crystal, symmetry, method, result
beta-magnesium pyrophosphate, "C2/m, #12", SevenNet-0 (machine-learned potential), unit-cell volume (Z = 2) 241.9 Å³
SrTi₄N₆, "Cmcm, #63", r²SCAN, unit cell volume (44 atoms) 484.0 Å³